DFT results

[PBEsol] rhombohedral RbLuTe2 (R-3m): hole mass (harmonic mean over directions) = 0.285 m_e, shear modulus (Hill average) = 18.89 GPa, Young's modulus (Hill average) = 47.11 GPa, elastic constant C11 = 58.11 GPa, elastic constant C12 = 15.62 GPa